Computed values

compound; symmetry; functional; result
ordered Cd0.5Zn0.5O; P63/mmc, #194; HSE06; "unit-cell volume 123.0 Å³; number of atoms in the cell 8; volume per atom 15.38 Å³"
Li5AgTe3; P-62m; PET-OMAD-S (machine-learned potential); "unit-cell volume 219.1 Å³; number of atoms in the cell 9"
CdSn4S8; F-43m; r2SCAN+U; "unit-cell volume (52 atoms) 1262 Å³; volume per atom 24.27 Å³"
Rh6IrPt; P4/mmm, #123; r2SCAN; "unit-cell volume 112.1 Å³; number of atoms in the cell 8"
LiSr2TcH6; Fm-3m, #225; r2SCAN+rVV10; "unit-cell volume 439.6 Å³; number of formula units Z 4"
Sr3CaO; Pm-3m, #221; PET-OMat-S (machine-learned potential); "unit-cell volume (Z = 1) 168.9 Å³; volume per atom 33.78 Å³"
InGaBAs3; P3m1; RPBE; unit-cell volume (Z = 1) 141.2 Å³
ZrTa2VSi2; Cm, #8; r2SCAN+SOC; unit-cell volume (12 atoms) 192.8 Å³
Zr8AgAl2Bi4N4; Pm; r2SCAN; unit-cell volume (19 atoms) 370.3 Å³
CsMn2P2; I4/mmm, #139; PBEsol; unit-cell volume (10 atoms) 204.5 Å³
Ga4B3N6As; R3m, #160; PBEsol; "unit-cell volume (hexagonal axes) 425.9 Å³; number of formula units Z 3"
BiLuO3; R3c, #161; PET-MAD-S 1.6 (machine-learned potential); "unit-cell volume (hexagonal axes, Z = 6) 450.2 Å³; volume per atom 15.01 Å³"